First-principles data

We ran r2SCAN + SOC on p-type carriers in ordered ZnTe0.5Se0.5 [#8] and found that its (S²σ/τ)_max at T = 300 K subject to abs(S) ≥ 100 μV/K is 4.6 ×10¹⁰ W/(m K² s).
We ran r2SCAN on Hf5Sb [#12] and found that its calculated energy gap is 0.00 eV.
We ran r2SCAN+rVV10 on C4H2ClF6N3O [P-1] and found that its m*_DOS (electrons) is 6.7 mₑ, its effective conduction band density of states (300 K) is 4.3e+20 cm^-3, its energy separation to the next conduction band is 0.00 eV, its hole effective mass m_h* is 49 mₑ, its m_h* (DOS) is 21 mₑ and its effective valence band density of states (300 K) is 2.4e+21 cm^-3.
We ran r2SCAN+rVV10 on Rb2TiI2Cl4 [I4/mmm] and found that its effective hole mass parallel to the ab plane is 2.4 mₑ and its m_h* (∥ c) is 0.89 mₑ.
When Al0.58Si0.42O1.71 glass is calculated with r2SCAN+rVV10 (remark: a learned potential made the glass), the mass density is 2.76 g/cm3.
We ran r2SCAN+rVV10 on LaSe2S [#63] and found that its interlayer d-spacing of the bulk is 12.32 Å and its minimum interlayer atom–atom distance is 4.05 Å.
We ran r2SCAN on LaCr2Al20 [#227] and found that its optical dielectric constant (real part, 633 nm) is -18 and its imaginary relative permittivity (2nk) at 633 nm is 30.
When MoMnAs2 [#31] is calculated with r2SCAN, the Mo-site V_zz is 5.68 ×10²¹ V/m², the Mo quadrupolar asymmetry parameter η_Q is 0.20, the Mo NQCC (absolute value) is 3.02 MHz, the highest nuclear quadrupole resonance frequency of molybdenum is 0.899 MHz, the Mn-site V_zz is 1.88 ×10²¹ V/m² and the Mn quadrupolar asymmetry parameter η_Q is 0.37.
We ran r2SCAN with HSE06 band edges on interstitial S in ZnGa2S4 [P-42m] (in the growth that favours it most) and found that its formation energy at the VBM for charge state +2 is 0.55 eV, its formation energy at the VBM for charge state +1 is 1.27 eV, its formation energy at the VBM for charge state 0 is 2.03 eV, its formation energy at the VBM for charge state -1 is 5.88 eV and its formation energy at the VBM for charge state -2 is 8.79 eV.
When Cr3O8 [C2/m] is calculated with r2SCAN+U+rVV10, the atomic volume is 12.4 Å^3/atom.
We ran HSE06 on the Mg_Ga–V_Ga pair in zincblende gallium arsenide (remark: Mg_Ga–v_Ga can rearrange into a lower defect; v_Ga can rearrange into a lower defect) and found that its E_bind (positive if bound) for Mg_Ga[-1] + V_Ga[-1] -> (Mg_Ga-V_Ga)[-2] is 0.12 eV, its E_bind (positive if bound) for Mg_Ga[-1] + V_Ga[-2] -> (Mg_Ga-V_Ga)[-3] is -0.27 eV and its E_bind (positive if bound) for Mg_Ga[-1] + V_Ga[-3] -> (Mg_Ga-V_Ga)[-4] is -0.78 eV.
When Sr2CaPd6Pt3 [R-3m] is calculated with r2SCAN, the interband contribution to ε_2 at 0.5 eV is 47, the interband contribution to ε_2 at 0.75 eV is 43, the interband contribution to ε_2 at 1 eV is 51, the interband contribution to ε_2 at 1.25 eV is 42, the interband contribution to ε_2 at 1.5 eV is 26 and the interband contribution to ε_2 at 2 eV is 19.